crystal & space group & system & theory & remark & result \\
\hline
Ba$_{2}$La$_{2}$Cu$_{2}$Se$_{3}$S$_{3}$ & Pm & superlattice, 1/1 stacking & DFT-HSE06 & - & mean atomic volume 27.9 A^3/atom \\
KSb0.75Ta0.25O3–La0.5Bi0.5Al0.25Lu0.75O3 heterointerface, (001) orientation, at the in-plane lattice constant of KSb0.75Ta0.25O3 & - & - & a dielectric-dependent hybrid+SOC & this method failed a lab check: barrier for electrons & E$_{c}$(La0.5Bi0.5Al0.25Lu0.75O3) - E$_{c}$(KSb0.75Ta0.25O3) 2.326 eV \\